[r2SCAN+rVV10] BiGaAlSe4 (P4/nnc): heat capacity at constant volume (50 K) = 65.1 J/(mol K), heat capacity at constant volume (100 K) = 114.8 J/(mol K), heat capacity at constant volume (200 K) = 151.9 J/(mol K), heat capacity at constant volume (298 K) = 163.1 J/(mol K), heat capacity at constant volume (600 K) = 171.5 J/(mol K), heat capacity at constant volume (1000 K) = 173.6 J/(mol K)